{"formula": "A15 AuTa3", "case": "gold 4f core state, reference: gold, in space group 225", "xc": "r²SCAN", "electron binding energy with the Fermi level taken as zero [eV]": 85.18, "core-level shift (CLS) [eV]": 1.18, "initial-state contribution to the core-level shift [eV]": 1.58, "final-state contribution to the CLS [eV]": -0.40}
{"formula": "YAsSe", "sg": "Pnma", "case": "Y 3d core level, reference: yttrium, in space group 194", "xc": "r²SCAN", "electron binding energy with the Fermi level taken as zero [eV]": 156.74, "core-level shift (CLS) [eV]": 0.94, "initial-state contribution to the core-level shift [eV]": 0.03, "final-state contribution to the CLS [eV]": 0.91}
{"formula": "D022 Pd3Ta", "case": "tantalum 4f core state, reference: tantalum, in space group 229", "xc": "r²SCAN", "electron binding energy with the Fermi level taken as zero [eV]": 23.70, "core-level shift (CLS) [eV]": 2.10, "initial-state contribution to the core-level shift [eV]": 2.21, "final-state contribution to the CLS [eV]": -0.11}
{"formula": "B1 yttrium antimonide", "case": "antimony 3d core state, reference: antimony, in space group 166", "xc": "r²SCAN", "electron binding energy with the Fermi level taken as zero [eV]": 526.90, "core-level shift (CLS) [eV]": -1.30, "initial-state contribution to the core-level shift [eV]": -1.54, "final-state contribution to the CLS [eV]": 0.24}
{"formula": "Ru2ZrBa3O9", "sg": "P63/mmc", "case": "zirconium 3d core state, reference: zirconium, in space group 194", "xc": "r²SCAN", "electron binding energy with the Fermi level taken as zero [eV]": 180.09, "core-level shift (CLS) [eV]": 1.29, "initial-state contribution to the core-level shift [eV]": 0.03, "final-state contribution to the CLS [eV]": 1.26}
{"formula": "ordered Zr0.75Ti0.25N", "sg": "Pm-3m", "case": "nitrogen 1s core state, reference: TiN, in space group 225", "xc": "r²SCAN", "electron binding energy with the Fermi level taken as zero [eV]": 397.19, "core-level shift (CLS) [eV]": 0.02, "initial-state contribution to the core-level shift [eV]": 0.01, "final-state contribution to the CLS [eV]": 0.00}
{"formula": "Pt8In2As", "sg": "P4/mmm", "case": "Pt 4f core level, reference: platinum, in space group 225", "xc": "r²SCAN", "electron binding energy with the Fermi level taken as zero [eV]": 71.24, "core-level shift (CLS) [eV]": 0.17, "initial-state contribution to the core-level shift [eV]": -0.33, "final-state contribution to the CLS [eV]": 0.50}
{"formula": "Al2Ta3C", "sg": "P4132", "case": "carbon 1s core state, reference: graphite, in space group 194", "xc": "r²SCAN", "electron binding energy with the Fermi level taken as zero [eV]": 282.50, "core-level shift (CLS) [eV]": -1.90, "initial-state contribution to the core-level shift [eV]": -0.70, "final-state contribution to the CLS [eV]": -1.19}
{"formula": "Ga4Ti2Er", "sg": "I4/mmm", "case": "titanium 2p core state, reference: titanium, in space group 194", "xc": "r²SCAN", "electron binding energy with the Fermi level taken as zero [eV]": 453.63, "core-level shift (CLS) [eV]": -0.17, "initial-state contribution to the core-level shift [eV]": -0.08, "final-state contribution to the CLS [eV]": -0.09}
{"formula": "SnZrTe", "sg": "P4/nmm", "case": "tin 3d5/2 core state", "xc": "HSE06", "electron binding energy with the Fermi level taken as zero [eV]": 482.42}